Simulation summary

ZrNi3Zn9 in C2/m by r2SCAN, intrinsic part, bands filled at 300 K → spin Hall conductivity (r2SCAN) 79 ħ/e S/cm, SHC for spin along the spin-current direction (r2SCAN) 107 ħ/e S/cm